formula; symmetry; theory; result
BiTi6S13Cl; P1; HSE06+D3; formation energy per atom -1.31 eV/atom
Cs2AmO2F4; C2/m; r2SCAN; "shortest Am–O distance 1.76 Å; shortest Am–F distance 2.21 Å; shortest Cs–F distance 3.05 Å"